| Crystal | Symmetry | Functional | Computed band gap [eV] |
|---|---|---|---|
| (NH4)2B4O7 | Fdd2 | r2SCAN+rVV10 | 5.00 |
| 1T-SiTe2 | - | DFT-HSE06 | 0.00 |